DFT-r2SCAN predicts that NaAg2US4 in #119 has an E_form of -1.02 eV/atom.
DFT-r2SCAN gives a neutral C-site vacancy (V_C) in Nb4AlC3 MAX phase (Wyckoff position 2a at (0, 0, 0), C-rich limit) a formation energy before geometry optimization of 0.88 eV and a net moment change of 0.0 Bohr magnetons.
r2SCAN+U shifted to the HSE06 gap gives monoclinic lutetium nickelate a refractive index extrapolated to infinite wavelength of 3.21, a high-frequency dielectric constant ε_∞ of 10.3, a refractive index n (λ = 589 nm) of 2.56, a birefringence Δn at long wavelengths of 0.164, a birefringence at a wavelength of 589 nm of 0.282 and a direct optical absorption onset E_onset at 1 μm⁻¹ of 1.41 eV.
DFT-PBEsol gives Pb4CdS2Te3 in #8 a V/N of 29.1 Å^3/atom.
r2SCAN+rVV10 gives Rb2Zn2Te3 in #12 an average Bader charge of Rb of 0.78 e, an average Bader charge of Zn of 0.58 e and an average Bader charge of Te of -0.91 e.
r2SCAN+rVV10 predicts that C9H14EuN3O10S3 in #2 has an average QTAIM atomic volume of N of 14.7 Å³, an average QTAIM atomic volume of H of 3.4 Å³, an average QTAIM atomic volume of Eu of 14.5 Å³, an average QTAIM atomic volume of C of 6.6 Å³, an average QTAIM atomic volume of O of 16.3 Å³ and an average QTAIM atomic volume of S of 24.9 Å³.
DFT-r2SCAN gives iron tetraphosphide (FeP4) in #14 an electric field gradient V_zz at Fe of -7.85 ×10²¹ V/m² and a Fe quadrupolar asymmetry parameter η_Q of 0.95.
DFT-HSE06 predicts that Ca3AgO4 in #65 has a computed min. direct gap of 1.47 eV.
DFT-r2SCAN predicts that Sc12ZnIn3 in P4/mmm has a D(E_F) of 0.72 per eV per atom.
r2SCAN+rVV10 gives C26H28CoN4O12 in #2 a splitting between the top valence band and the next same-spin band of 0.05 eV and an E_VBM − E_VBM(opposite spin) of 0.36 eV.
r2SCAN+D3(BJ) predicts that C18H18Cl2N2O2 in #2 ((010) biaxial strain, ε = -1%) has a reciprocal of the direction-averaged inverse hole effective mass of 3.029 mₑ, an elastic strain energy of 0.117 meV atom⁻¹ and an average in-plane stress (tensile positive) of -0.210 GPa.
DFT-r2SCAN predicts that the (100) surface of Hf2Al in I4/mcm (ending in Hf over Al) has an isotropic surface stress f (tensile positive) of -0.9 N/m.